At the r2SCAN level, Cd in dilute solid solution in orthorhombic cobalt monoboride (Pnma, No. 62) shows a solution enthalpy ΔH_sol of cadmium of 3.94 eV, an enthalpy of dissolution per Cd atom at saturation of 3.94 eV and a ΔV per Cd atom of 9.4 Å3.